We ran r²SCAN on cubic zinc(II) selenide and found that its unit cell volume is 180.4 Å³ and its number of formula units Z is 4.
We ran r²SCAN on LiK3Si4 (P2_1/c, no. 14) and found that its volume of the conventional unit cell is 967.7 Å³ and its number of formula units Z is 4.